## Rb$_{2}$MnBr$_{6}$ (Fm$\bar{3}$m)
r2SCAN with spin-orbit coupling, self-consistent results
magnetic anisotropy constant K (r²SCAN, self-consistent): -0.16 MJ/m³
self-consistent r2SCAN magnetic anisotropy energy per magnetic atom: -0.268 meV

## FeCo2Ir2 (P63/mmc)
r2SCAN with spin-orbit coupling, self-consistent results
magnetic anisotropy constant K (r²SCAN, self-consistent): 3.28 MJ/m³
self-consistent r2SCAN magnetic anisotropy energy per magnetic atom: 0.431 meV

## CsLiOs$_{2}$O$_{6}$ (P6$_{3}$/mmc)
r2SCAN with spin-orbit coupling, self-consistent results
magnetic anisotropy constant K (r²SCAN, self-consistent): -13.13 MJ/m³
self-consistent r2SCAN magnetic anisotropy energy per magnetic atom: -5.658 meV

## full-Heusler Ir$_{2}$MnAl
r2SCAN with spin-orbit coupling, self-consistent results
magnetic anisotropy constant K (r²SCAN, self-consistent): 5.22 MJ/m³
self-consistent r2SCAN magnetic anisotropy energy per magnetic atom: 1.788 meV

## LiCa$_{3}$OsO$_{6}$ (R$\bar{3}$c)
r2SCAN with spin-orbit coupling, self-consistent results
magnetic anisotropy constant K (r²SCAN, self-consistent): -1.50 MJ/m³
self-consistent r2SCAN magnetic anisotropy energy per magnetic atom: -1.243 meV

## Bi$_{2}$MnTe$_{4}$ (R$\bar{3}$m)
r2SCAN with spin-orbit coupling, self-consistent results
magnetic anisotropy constant K (r²SCAN, self-consistent): 0.11 MJ/m³
self-consistent r2SCAN magnetic anisotropy energy per magnetic atom: 0.157 meV